DFT results

Calculations on a vacancy on the O sublattice in orthorhombic MgCa3O4 (Cmmm, no. 65) (4h site at (0.26, 0, 0.5)) with r²SCAN with HSE06 band edges (remark: further charges may be stable) yield a PL band width W(300 K) for electron capture by the +2 state of 0.60 eV.
Calculations on a vacancy on the Te sublattice in chalcopyrite copper indium ditelluride with r²SCAN+rVV10 with HSE06 band edges yield a PL band width W(300 K) for hole capture by the -1 state of 0.23 eV.
Calculations on a Br dopant on a Se site in monoclinic TeSe5 (C2, no. 5) (Wyckoff position 4c at (0.11, 0.61, 0.34)) with r²SCAN+rVV10 with HSE06 band edges yield a PL band width W(300 K) for hole capture by the 0 state of 0.32 eV.
Calculations on Cl on O's site in Mg6TiO8 (Fm-3m) (site 24e at 0.23 0 0) with r²SCAN with HSE06 band edges yield a PL band width W(300 K) for hole capture by the 0 state of 0.75 eV.
With r²SCAN with HSE06 band edges, we obtain for a Cl dopant on a F site in trigonal potassium germanium fluoride (remark: further charges may be stable) a PL band width W(300 K) for electron capture by the +1 state of 0.86 eV.
Calculations on a Ge dopant on an As site in monoclinic As2TeSe2 (C2/m, no. 12) (4i position, fractional coordinates 0.3, 0, 0.86) with r²SCAN+rVV10 with HSE06 band edges (remark: The perfect crystal gains by a distortion that a defect or a carrier set off in another calculation, so it is probably unstable at 0 K, and these numbers are for the undistorted form) yield a PL band width W(300 K) for electron capture by the 0 state of 0.25 eV.
With r²SCAN with HSE06 band edges, we obtain for a Zr dopant on a Nd site in matlockite-type neodymium oxide chloride a PL band width W(300 K) for hole capture by the 0 state of 0.55 eV.
Calculations on Mg on Al's site in ZnAl2O4 spinel (Fd-3m) with r²SCAN with HSE06 band edges (remark: further charges may be stable) yield a PL band width W(300 K) for electron capture by the 0 state of 0.64 eV.
Calculations on N on O's site in Sr2GeO4 (Pna21) (site 4a at 0.25 0.51 0.36) with r²SCAN with HSE06 band edges yield a PL band width W(300 K) for electron capture by the 0 state of 0.65 eV.
Calculations on a vacancy on the Sr sublattice in hexagonal HfSrSi3O9 (P-6c2, no. 188) with r²SCAN with HSE06 band edges (remark: further charges may be stable) yield a PL band width W(300 K) for electron capture by the -1 state of 0.86 eV.
Calculations on the Y self-interstitial in rhombohedral yttrium oxide fluoride with DD-RSH-CAM yield a PL band width W(300 K) for hole capture by the +2 state of 0.68 eV.
With r²SCAN+rVV10 with HSE06 band edges, we obtain for interstitial Li in AcCl3 (P63/m) (remark: further charges may be stable) a PL band width W(300 K) for hole capture by the 0 state of 0.55 eV.
Calculations on a Te dopant on an I site in rhombohedral bismuth(III) iodide (R-3, no. 148) with r²SCAN+rVV10 with HSE06 band edges yield a PL band width W(300 K) for electron capture by the 0 state of 0.37 eV.
With r²SCAN with HSE06 band edges, we obtain for a Mg dopant on a Sc site in trigonal In4Sc2O9 (P-3c1, no. 165) (remark: further charges may be stable) a PL band width W(300 K) for electron capture by the 0 state of 0.62 eV.
Calculations on the Ca self-interstitial in monoclinic calcium monoaluminate (P21/m, no. 11) with r²SCAN with HSE06 band edges (remark: further charges may be stable) yield a PL band width W(300 K) for hole capture by the +1 state of 0.60 eV.
With r²SCAN with HSE06 band edges, we obtain for a Fe dopant on a Zn site in rhombohedral AlZnPSe (R3m, no. 160) (remark: further charges may be stable) a PL band width W(300 K) for electron capture by the +1 state of 0.24 eV.
Calculations on a Ti dopant on a Zr site in polar orthorhombic zirconium(IV) oxide with HSE yield a PL band width W(300 K) for hole capture by the -1 state of 0.69 eV.
With r²SCAN with HSE06 band edges, we obtain for interstitial Ti in HfTiO4 (P2/c) (remark: further charges may be stable) a PL band width W(300 K) for hole capture by the +3 state of 0.58 eV.
Calculations on a vacancy on the La sublattice in Ruddlesden-Popper Al2La2SrO7 with r²SCAN with HSE06 band edges (remark: further charges may be stable) yield a PL band width W(300 K) for electron capture by the -2 state of 0.65 eV.
Calculations on a P dopant on a S site in cubic magnesium monosulfide (F-43m, no. 216) with r²SCAN with HSE06 band edges yield a PL band width W(300 K) for electron capture by the 0 state of 0.47 eV.
With r²SCAN with HSE06 band edges, we obtain for a vacancy on the Rb sublattice in orthorhombic Mo2NdRbO8 (Pbcn, no. 60) (remark: further charges may be stable) a PL band width W(300 K) for electron capture by the 0 state of 0.75 eV.
Calculations on a Ti dopant on a Ga site in gallium monoarsenide with r²SCAN with HSE06 band edges yield a PL band width W(300 K) for electron capture by the +1 state of 0.19 eV.
With r²SCAN with HSE06 band edges, we obtain for a vacancy on the C sublattice in alpha-dimagnesium tricarbide (at (x, y, z) = (0.21, 0.88, 0), Wyckoff 4g) a PL band width W(300 K) for electron capture by the +1 state of 0.51 eV.
With r²SCAN with HSE06 band edges, we obtain for the Y self-interstitial in orthorhombic CuYS2 (Pnma, no. 62) a PL band width W(300 K) for hole capture by the +2 state of 0.31 eV.